Computed values

Ni9ZnBi2 (space group P4/mmm, no. 123)
functional: vdW-DF2
remark: another spin order may be lower
net magnetic moment: 0.53 μB per formula unit

Ni3AlAg2Cu9 (space group Cm, no. 8)
functional: mBEEF
remark: another spin order may be lower
total spin moment: 1.19 μB per formula unit

CoPd2 (space group I4/mmm)
functional: DFT (r2SCAN)
magnetic moment per formula unit: 2.72 μB

TmCo2Ge2 (space group I4/mmm, no. 139)
functional: LDA+U
remark: other calculations of this phase find no net moment
magnetic moment: 1.86 μB per formula unit

Rb2SrF4 (space group Cmce)
functional: DFT (r2SCAN)
total moment μ_tot: 0.00 μB per formula unit

V6AlIn (space group Pm-3, no. 200)
functional: DFT-PBEsol
remark: other calculations of this phase find no net moment
total spin moment: 2.04 μB per formula unit

CrFe2Ir9 (space group P-3m1, no. 164)
functional: hybrid DFT (HSE06)
remark: another spin order may be lower
net magnetic moment: 8.84 μB/formula unit

Mo36Se43 (space group P3, no. 143)
functional: DFT (r2SCAN)
magnetic moment per formula unit: 0.00 μB

Rb2MnFeC6N6 (space group Fm-3m, no. 225)
functional: hybrid DFT (HSE06)
remark: another spin order may be lower
magnetic moment: 5.00 μB per formula unit

K2Ca(OH)2Se·6H2O (space group P4mm, no. 99)
functional: r2SCAN+rVV10
net magnetic moment: 0.00 μB/formula unit

CrBrCl2 (space group C2/m, no. 12)
functional: r2SCAN+U+rVV10
remark: the magnetic order is undecided
magnetic moment per formula unit: 3.0 μB

alpha-As2Te3 (space group C2/m)
functional: r2SCAN+D4
net magnetic moment: 0.00 μB/formula unit

Mg2Rh (space group I4/mmm, no. 139)
functional: DFT (r2SCAN)
total magnetic moment: 0.00 μB/formula unit

W2B (space group Fddd, no. 70)
functional: DFT (r2SCAN)
net magnetic moment: 0.00 μB per formula unit

Sr2Pd3H9 (space group P4/mmm, no. 123)
functional: DFT (r2SCAN)
total spin moment: 0.00 μB/formula unit

Al2TaSbO8 (space group Imm2, no. 44)
functional: r2SCAN+rVV10
total magnetic moment: 0.00 μB/formula unit